Calculated properties

Ca<sub>2</sub>PdGa<sub>12</sub> (P4/mmm, No. 123)
functional: r2SCAN
ρλ along the worst axis: 76.0 ×10⁻¹⁶ Ω m²

HgPdIr<sub>2</sub>O<sub>6</sub> (Cmmm, No. 65)
functional: r2SCAN
unscreened Drude plasma energy: 2.23 eV
minimum Drude plasma frequency over polarization directions: 1.67 eV
position of the lowest plasmon resonance: 1.53 eV
width of the transparency window above the plasmon: 0.00 eV
total solar absorptance of an opaque surface: 63 %
visible light transmittance of a 10 nm film: 39 %

Nb3Mn8Si (P3m1)
functional: r2SCAN
mean Bader charge on niobium atoms: 0.77 e
mean Bader charge on manganese atoms: -0.22 e
mean Bader charge on silicon atoms: -0.58 e

I4/mcm Mo5Si3(100) on Fd-3m C(100), fit 2
functional: r²SCAN+rVV10
remark: this method failed a lab check: work of separation
ideal work of separation: 3.74 J/m^2

VFe<sub>6</sub>Ge (P4/mmm, No. 123)
functional: r2SCAN
Ge 4p orbital occupancy per atom: 3.4
normalized first moment of the occupied Ge 4p projected density of states about E<sub>F</sub>: -4.61 eV

Gd2O2Se (P-3m1), at 600 K
functional: r2SCAN
frequency below which phonons contribute 50% of κ<sub>L</sub> in 100 nm grains: 86 cm-1
frequency below which phonons contribute 90% of κ<sub>L</sub> in 100 nm grains: 143 cm-1

MoTeSe (Cm)
functional: r²SCAN+SOC
calculated band-gap energy: 0.94 eV

TlGaUCl6 (P-31c)
functional: r²SCAN+U shifted to the HSE06 gap
n<sub>∞</sub>: 1.81
high-frequency dielectric constant ε<sub>∞</sub>: 3.26
real part of the complex refractive index at 589 nm: 1.85
optical birefringence (λ → ∞): 0.054
birefringence at 589 nm: 0.063
V<sub>d</sub>: 23

La<sub>3</sub>Co<sub>7</sub>Pd<sub>2</sub> (R-3m, No. 166)
functional: r2SCAN
ΔE<sub>f</sub>: -0.10 eV per atom

La<sub>5</sub>Pt<sub>6</sub> (Cmmm, No. 65)
functional: r2SCAN
NN Pt–Pt separation: 2.64 Å
closest La–Pt contact distance: 2.98 Å

TaWTe<sub>4</sub> (Cm, No. 8)
functional: r²SCAN+rVV10
vertical distance between the top and bottom atoms of a layer: 4.27 Å
centre-to-centre layer separation in the crystal: 6.82 Å
d<sub>min</sub> (interlayer, atom to atom): 3.77 Å

NaYSn<sub>2</sub>O<sub>6</sub> (P4/mmm, No. 123)
functional: r2SCAN
calculated minimum vertical band gap: 3.267 eV

C8H12BClN4Se2Zn (P-1)
functional: r²SCAN+rVV10
Zn 3d orbital occupancy per atom: 10
VBM-referenced center of mass of the occupied Zn 3d partial DOS: -6.32 eV
B 2p orbital occupancy per atom: 2.1
VBM-referenced center of mass of the occupied B 2p partial DOS: -4.44 eV
C 2p orbital occupancy per atom: 2.7
VBM-referenced center of mass of the occupied C 2p partial DOS: -5.81 eV

cubic potassium manganese trichloride, pressure: 4 GPa
functional: rMGGAC
magnetic moment: 0.00 μ_B/atom

K2MgPuO6 (Fm-3m)
functional: r²SCAN shifted to the HSE06 gap
n<sub>∞</sub>: 2.17
high-frequency dielectric constant ε<sub>∞</sub>: 4.73
real part of the complex refractive index at 589 nm: 2.36
direct absorption onset at α = 1 μm⁻¹: 2.21 eV
calculated offset of the absorption onset above the band gap: 0.00 eV
direct absorption onset at α = 10 μm⁻¹: 3.24 eV

lutetium molybdate (P-42<sub>1</sub>m, No. 113)
functional: r²SCAN shifted to the HSE06 gap
n(E ⊥ c) at 589 nm: 1.98
refractive index along the c axis at 589 nm: 2.01